## Am2MoN4 (Fddd)
r²SCAN results
magnetisation: 1.30 T
spin polarisation at Fermi level: 100 %

## V3Ru3Si2 (R3m)
r²SCAN results
magnetisation: 0.12 T
spin polarisation at Fermi level: -80 %

## FeCo2Al4 (I4/mmm)
r²SCAN results
magnetisation: 0.028 T
spin polarisation at Fermi level: -48 %

## Hf3Cu2Zn7 (R-3m)
r²SCAN results
magnetisation: 0.13 T
spin polarisation at Fermi level: -13 %